formula & space group & functional & calculated bandgap energy [eV] \\
\hline
KCaSiO$_{3}$(OH) & P2$_{1}$, #4 & hybrid DFT (HSE06) & 6.12 \\